Simulation summary

Formula & Symmetry & Theory & Remark & Result \\
\hline
Ge5Si3 & P3m1 & MACE-MPA-0 (machine-learned potential) & - & volume of the unit cell 355.9 Å³; number of formula units Z 2 \\
MoU$_3$Sb$_5$ & P6$_3$/mcm & r2SCAN+rVV10 & - & cell volume V 451.6 Å³; number of atoms in the cell 18; volume per atom 25.09 Å³ \\
TlBr$_5$ & Cm & r2SCAN+rVV10 & - & unit cell volume 416.8 Å³; number of formula units Z 2; volume per atom 34.73 Å³ \\
rubidium germanium bromide (RbGeBr$_3$) & Pna2$_1$ & r2SCAN & - & unit cell volume 715.4 Å³; number of formula units Z 4 \\
SnCuRu & P4/nmm & r2SCAN & - & unit cell volume (6 atoms) 92.09 Å³; volume per atom 15.35 Å³ \\
NaCaB5O6(OH)6·5H2O & P-1 & r2SCAN+rVV10 & - & unit cell volume (80 atoms) 655.2 Å³ \\
LuPt2Al2 & P4/nmm & PBEsol & - & unit cell volume (Z = 2) 175.6 Å³ \\
GeW$_2$O$_6$ & Cmcm & r2SCAN & - & volume of the conventional unit cell (36 atoms) 516.6 Å³; volume per atom 14.35 Å³ \\
Sn$_2$AgPd$_3$Sb$_6$ & R$\bar{3}$ & PBEsol & - & volume of the conventional unit cell (hexagonal axes) 832.7 Å³; number of formula units Z 3 \\
RhPt$_2$PdSe$_4$I$_2$F$_2$ & Pm & rev-vdW-DF2 & - & volume of the conventional unit cell (Z = 1) 268.0 Å³ \\
CuNi$_4$W & F$\bar{4}$3m & r2SCAN & - & unit-cell volume (Z = 4) 274.6 Å³ \\
ScGaAl2N4 & Cmmm & r2SCAN & - & cell volume 150.2 Å³; number of atoms in the cell 16 \\
AuSrO$_2$ & C2/m & TM & - & unit cell volume (16 atoms) 251.8 Å³ \\
PtZnO$_3$ & R$\bar{3}$ & r2SCAN & - & unit cell volume (hexagonal axes, 30 atoms) 325.5 Å³ \\
PdAgH$_3$ & P6$_3$/mmc & r2SCAN & - & unit cell volume 97.85 Å³; number of formula units Z 2 \\
InNaSe$_2$ & R$\bar{3}$m & PET-MAD-S 1.6 (machine-learned potential) & - & unit-cell volume (hexagonal axes, Z = 3) 288.2 Å³ \\
CFN & I4mm & SevenNet-0+D3(BJ) (machine-learned potential) & - & conventional cell volume 93.27 Å³; number of atoms in the cell 6; volume per atom 15.54 Å³ \\
ZnCu$_6$Pt & P4/mmm & MACE-MPA-0 (machine-learned potential) & - & conventional cell volume 102.2 Å³; number of formula units Z 1 \\
Cu2ZnGeTe4 & I-42m & PBEsol & - & unit-cell volume 425.4 Å³; number of formula units Z 2 \\
MgS$_2$ & R$\bar{3}$m & PBE & - & unit cell volume (hexagonal axes) 188.6 Å³; number of atoms in the cell 9 \\
Nb3Al & P4/mmm & PET-OMat-S (machine-learned potential) & - & volume of the unit cell 70.97 Å³; number of atoms in the cell 4; volume per atom 17.74 Å³ \\
GaCo$_4$Y$_4$ & C2/m & HSE06 & doubtful: it relaxed to a cell whose proportions differ from the given one's by over 8% & unit-cell volume (18 atoms) 337.8 Å³ \\
GaTlZnO$_4$ & R3m & PET-OMAD-S (machine-learned potential) & - & cell volume V (hexagonal axes) 257.3 Å³; number of formula units Z 3 \\
Cu$_2$LuLaO$_2$S$_2$ & P4mm & PBEsol & - & conventional cell volume 121.6 Å³; number of formula units Z 1 \\
PtCoSi$_4$ & P4/mmm & AM05 & - & volume of the conventional unit cell (Z = 1) 83.92 Å³ \\
HgSiS & Pmn2$_1$ & MS-B86bl & doubtful: it relaxed to a cell whose proportions differ from the given one's by over 8% & unit-cell volume (Z = 2) 146.4 Å³ \\
xenon (Xe) & Im$\bar{3}$m & rVV10 & - & cell volume 111.0 Å³; number of atoms in the cell 2 \\
Pb$_3$Ti$_2$ & Fdd2 & PBEsol & - & cell volume (40 atoms) 913.6 Å³ \\
tetragonal PbTiO3 & P4mm & PBE+U & doubtful: it relaxed to a cell whose proportions differ from the given one's by over 8% & cell volume V (Z = 1) 70.33 Å³ \\
α-tin & - & PBE & - & volume of the unit cell (8 atoms) 294.7 Å³ \\
CoUAs$_2$ & P4/nmm & r2SCAN & - & unit cell volume 145.0 Å³; number of formula units Z 2; volume per atom 18.12 Å³ \\
InAlHgTe$_4$ & C2 & PBEsol+D3 & - & unit cell volume (Z = 2) 446.2 Å³ \\